Simulation summary

Within DFT-PBE, alpha-lithium oxide is found to have a computed minimum direct band gap of 5.162 eV.
An ultrathin sheet of dichromium pentoxide in Pmmn, orthorhombic (number of layers: 2) was studied in rev-vdW-DF2 (remark: doubtful), where its energy of cleavage equals 0.27 J m-2.
Within r²SCAN+rVV10, AuRbBr2Cl in C2/m, monoclinic is found to have a magnetization M of 0.00 μ_B/atom.
Sn3Ag5Ni4 in P3m1, trigonal (at p = 3 GPa) was studied in DFT-PBEsol, where its relative change in volume ΔV/V0 equals -2.174 %.
An ultrathin sheet of GaAgBr4 in C2/m, monoclinic (number of layers: 2) was studied in PBE+D3, where its computed bandgap equals 1.25 eV.
Within DFT-r2SCAN, potassium gallium hydride in Pnma, orthorhombic is found to have a density of 2.11 g/cm³, an energy above the convex hull of competing phases of -51 meV per atom and a cohesive energy Ec of 2.43 eV per atom.
half-Heusler FeTaSb in F-43m, cubic was studied in WC (remark: without LO-TO splitting), where its ω_max(Γ) equals 277 cm⁻¹.
Within DFT-PBEsol, NiAs-type scandium monotelluride in P63/mmc, hexagonal (uniaxial [0001] strain of -1.2%) is found to have an average lateral strain of 0.570 %.